First-principles data

| compound | space group | method | formation energy [eV/atom] |
|---|---|---|---|
| C10H6CdN10O6 | C2/c | r²SCAN+rVV10 | 0.0 |
| Au<sub>3</sub>InO<sub>6</sub> | C2/m | r²SCAN | -0.6 |